formula & space group & system & functional & remark & result & lab value \\
\hline
Sr4Pd3Sn & Pmm2, orthorhombic & - & DFT-r2SCAN & - & small-sphere absorption in water over the 400–700 nm range 25 μm²/μm³; small-sphere absorption in water over the 700–1350 nm range 9.5 μm²/μm³ & - \\
Co2Sn3 & R-3c, rhombohedral & - & DFT-r2SCAN & - & magnetic moment on the cobalt atom 0.93 Bohr magnetons & - \\
zircon (ZrSiO4) & - & - & DFT-r2SCAN & - & εs 12.4 & static permittivity 12.5 (zircon) \\
Y5FeRu & Cc & - & DFT-r2SCAN & - & incompressibility 53 GPa & - \\
Bi2OS2 & P4/nmm, tetragonal & +3% biaxial strain parallel to (001) & r2SCAN+D3(BJ) & - & minimum optical phonon frequency ω_min at the Γ point (imaginary modes negative) -88.00 1/cm & - \\
alpha-MnMoO4-type CrVO4 & - & - & r2SCAN+U & - & incompressibility 163 GPa & CrVO4 (CrVO4-type, Cmcm): bulk modulus 63 GPa \\
SnVSe2 & P-6m2, hexagonal & - & DFT-r2SCAN & - & C11 102 GPa; C12 28.6 GPa; C13 14.9 GPa; C33 160 GPa; C44 9.1 GPa & - \\
Mg2Ir2Si3 & C2/m, monoclinic & - & DFT-r2SCAN & - & modulus of rigidity (G) 75.0 GPa; E-modulus 192 GPa; negative ratio of transverse to axial strain 0.28; theoretical density 7.89 g/cm3; K 138 GPa; universal elastic anisotropy index 0.77 & - \\
monoclinic HfO2 & - & interstitial gold (Au(i)) diffusion, q = +3 & RPA+ on HSE06's orbitals & In earlier runs, with structures that HSE06 relaxed itself, its barrier was 3.87 eV, so r2SCAN's may not suit this or the later methods; this method missed its lab check & migration energy barrier for 3D percolation 4.08 eV & - \\
LaRuSn2 & Cmcm, orthorhombic & - & DFT-r2SCAN & - & bare intraband plasma frequency ħω_p 4.04 eV; lowest unscreened intraband plasma energy over electric-field directions 2.66 eV; lowest-energy plasmon 13.43 eV; solar-weighted absorptance of an optically thick sample 47 %; luminous transmittance of a 10 nm thick film 38 %; width of the energy range where the principal components of Re ε differ in sign 0.00 eV & - \\
amorphous Si3N4 & - & Zr on Si's site, mean over sites & DFT-HSE06 & this method failed its lab check in oxides; a learned potential made the glass & acceptor level (-1/0) above Ev 3.28 eV; acceptor level (-1/0) below Ec 0.93 eV & - \\
ordered Hf1.5Zr0.5Si & Fmm2, orthorhombic & - & DFT-r2SCAN & - & density of states at the Fermi level 0.40 per eV per atom & - \\
BaCu2GeO4 & I4_1/acd, tetragonal & temperature: 300 & r2SCAN+U & - & largest eigenvalue of κ_lat (r2SCAN+U, phonon BTE, T = 300 K) 2.04 W m-1 K-1; average κL at 300 K without isotope scattering (r2SCAN+U, phonon BTE) 1.53 W m-1 K-1; r2SCAN+U BTE 4ph share of heat-carrying phonon scattering at T = 300 K 10.5 %; phonon mean free path at 50% cumulative lattice thermal conductivity at 300 K (BTE, r2SCAN+U) 6.2 nm; κph,a (300 K, r2SCAN+U BTE) 1.27 W m-1 K-1; lattice thermal conductivity along the b axis at 300 K (BTE, r2SCAN+U) 1.27 W m-1 K-1 & - \\
Pr2HfN2S2 & I4/mmm, tetragonal & - & DFT-HSE06 & - & maximum spin magnetic moment on a single atom 1.895 Bohr magnetons & - \\
Rh2CuAl8 & C2/m, monoclinic & - & DFT-r2SCAN & - & ρ × λ (worst axis) 23.6 ×10⁻¹⁶ Ω m² & - \\
amorphous Al2O3 with a largely disordered AlSr metal gate & - & - & DFT-r2SCAN & a learned potential made the glass & Φm of the separated electrode 2.698 eV; unrelaxed interfacial separation energy per unit area 2.517 J/m² & - \\
Co & Fm-3m & (111) surface, 14.0 Å film & PBEsol+DMFT & - & maximum long-time d-shell magnetic moment in the paramagnetic phase 0.921 Bohr magnetons; highest instantaneous on-site magnetic moment of the d electrons 1.666 Bohr magnetons; QP mass enhancement 2.225 & - \\
Cs3TlV2Br9 & C2/m, monoclinic & - & r2SCAN+U+rVV10 & - & enthalpy of formation -1.46 eV/atom & - \\
AgHg2GaS4 & I-42m, tetragonal & holes & r2SCAN + spin-orbit coupling & The undoped crystal's own electrons and holes change the coefficient by 10 μV/K or more up to 10¹⁸ per cm³ at 600 K and up to 10¹⁹ at 900 K, and the second set's often at heavier doping and lower temperature too. Those values, of which some even have their sign reversed, hang on the gap, and on giving electrons and holes the same relaxation time. r2SCAN usually makes a gap too narrow. HSE06 gives these bands a gap of 1.20 eV & largest ratio of power factor to scattering time at 300 K 15 ×10¹⁰ W/(m K² s); largest ratio of power factor to scattering time at 600 K 39 ×10¹⁰ W/(m K² s); largest ratio of power factor to scattering time at 900 K 54 ×10¹⁰ W/(m K² s) & - \\
Sc3ZrSb4 & Cmmm, orthorhombic & - & r2SCAN+rVV10 & - & DOS(EF) (with SOC) 0.31 per eV per atom & - \\
YAgF4 & P4/mmm, tetragonal & holes & HSE06 + spin-orbit coupling & The holes are so heavy that they may hop rather than move in bands, which the calculation assumes & Seebeck coefficient at 600 K and a carrier concentration of 1e+18 cm⁻³ 886 μV/K; Seebeck coefficient at 600 K and a carrier concentration of 1e+19 cm⁻³ 687 μV/K; Seebeck coefficient at 600 K and a carrier concentration of 1e+20 cm⁻³ 488 μV/K; Seebeck coefficient at 600 K and a carrier concentration of 1e+21 cm⁻³ 288 μV/K & - \\
Ti4WGa3 & I4/mmm, tetragonal & - & DFT-r2SCAN & - & cell volume per atom 15.6 A^3/atom & - \\
LaCuS2 & P2_1/c, monoclinic & - & DFT-r2SCAN & - & energy above hull (E_hull) 12 meV atom⁻¹; cohesion energy 5.13 eV/atom; theoretical density 5.33 g/cm3 & density 5.29 g/cm³ (monoclinic, single crystal, directly measured density) \\
BaSrCa2Si2 & Pmn21 & - & DFT-PBEsol & - & Hill shear modulus 21.87 GPa; modulus of elasticity (Hill average) 54.46 GPa; VRH Poisson's ratio 0.245; speed of sound (longitudinal, polycrystalline) 4.444 km/s; S-wave velocity of the polycrystalline material 2.583 km/s & - \\
P42/mnm Ti2N(110) on P-421m BaS3(100) & - & - & r2SCAN+rVV10 & - & shortest nearest-neighbour distance across the interface 2.40 angstrom; interface dipole (ID) -0.86 eV & - \\
orthorhombic BaNi2P4 & - & - & DFT-r2SCAN & metallic, and in good metals electrons carry most of the heat & κel at 300 K from the Wiedemann–Franz relation 33 W m-1 K-1; bulk/shear modulus ratio 1.95; longitudinal elastic wave velocity (vl) 5.95 km/s; shear wave velocity 3.28 km/s; Debye-averaged speed of sound 3.66 km/s; Debye temperature 419 K; minimum lattice thermal conductivity 1.0 W m-1 K-1 & - \\
Mg4SnBiN & Cmcm, orthorhombic & - & DFT-r2SCAN & - & cell volume per atom 20.0 A^3/atom & - \\
Li2Co(SO4)2 & P21/c & at 300 K & r2SCAN+U & - & 100 × F_cubic/F_harmonic at classical thermal displacements 13; percent of heat-carrying phonon scattering due to four-phonon processes 19; 100 × κC/(κP + κC) 12 & - \\
TiSi39C40 & Pm & wavelength: 355, thickness: 2000, diameter: 80, bias: 5, gap: G0W0, bands: semilocal & a photodiode's simulation (drift-diffusion, with G0W0's gap and AMSET on r2SCAN's bands) & - & photodiode f_3dB 10.08 GHz; quantum efficiency η at λ = 355 nm 4 %; bandwidth × quantum efficiency 0.37 GHz; photocurrent density at saturation 1313.5 A/cm² & - \\
Sr4MgRu3O12 & Im-3m, cubic & - & DFT-r2SCAN & - & calculated band gap 0.00 eV & - \\
MnP2S6 & R3, rhombohedral & - & r2SCAN+rVV10 & - & Curie point temperature 115 K; mean-field critical temperature 178 K; ΘCW 178 K; energy span of the magnon dispersion 45 meV; spin-wave stiffness constant D 120 meV Å²; exchange stiffness parameter 0.77 pJ/m & - \\
Sr2ZnGa3Al4 & P-4m2 & - & DFT-r2SCAN & - & principal EFG component Vzz at the Sr site 1.94 ×10²¹ V/m²; asymmetry parameter η of the Sr EFG tensor 0.64; magnitude of CQ(Sr) 14.3 MHz; highest-frequency Sr NQR line 2.30 MHz; principal EFG component Vzz at the Zn site -5.30 ×10²¹ V/m²; asymmetry parameter η of the Zn EFG tensor 0.00 & - \\